First-principles data

SnBa6O8 (Fm-3m) | HSE06 | cell volume per atom: 20.7 Å^3/atom